Computed values

Zr2AgIn (P4/mmm, No. 123) was studied in r2SCAN, where its unit cell volume (4 atoms) equals 83.24 Å³ and its volume per atom equals 20.81 Å³.
Within r2SCAN, Cs3PdH5 (P4/mbm) is found to have a unit cell volume of 419.0 Å³, a number of atoms in the cell of 18 and a volume per atom of 23.28 Å³.
Within r2SCAN, K7Nb6SbO21 (R-3m, No. 166) is found to have a unit cell volume (hexagonal axes, 105 atoms) of 1336 Å³.
TlCdClF2 (P4mm, No. 99) was studied in rev-vdW-DF2, where its unit cell volume (5 atoms) equals 113.4 Å³.
Within rev-vdW-DF2, Tl4SI2 (C2/m, No. 12) is found to have a unit cell volume of 502.6 Å³ and a number of atoms in the cell of 14.
Within PET-OMAD-S (machine-learned potential), calcite-type ScBO3 (R-3c) is found to have a unit cell volume (hexagonal axes) of 298.3 Å³ and a number of formula units Z of 6.
Ge5Si3 (Cm, No. 8) was studied in Tersoff (force field), where its unit cell volume (16 atoms) equals 345.6 Å³.
CdGeO3 (P-31c) was studied in HSE06, where its unit cell volume (20 atoms) equals 227.4 Å³.
Within mBEEF, Ti3Rh (Cmcm) is found to have a unit cell volume (Z = 4) of 247.2 Å³.
Within r2SCAN, HgMg3Te4 (Pmm2, No. 25) is found to have a unit cell volume of 273.6 Å³ and a number of formula units Z of 1.
CuPt-ordered Ga2SbAs was studied in PBEsol, where its unit cell volume (hexagonal axes) equals 307.2 Å³, its number of formula units Z equals 3 and its volume per atom equals 25.60 Å³.
GeP (germanium monophosphide) (C2/m, No. 12) was studied in PBE+D3(BJ), where its unit cell volume equals 473.0 Å³, its number of atoms in the cell equals 24 and its volume per atom equals 19.71 Å³.